Within r²SCAN, Li$_2$AlHO$_2$ (P-3m1) is found to have a hole self-trapping energy of 0.73 eV and a depth of the self-trapped hole's level of 3.82 eV. Sc4Al2O9 (P-3c1) was studied in r²SCAN, where its hole self-trapping energy equals 0.66 eV and its depth of the self-trapped hole's level equals 1.84 eV. Rb$_2$Hf$_2$O$_5$ (C2/m) was studied in r²SCAN, where its hole self-trapping energy equals 0.74 eV and its depth of the self-trapped hole's level equals 1.88 eV. K$_2$Mo$_2$O$_7$ (P-1) was studied in r²SCAN, where its hole self-trapping energy equals 0.92 eV and its depth of the self-trapped hole's level equals 2.56 eV.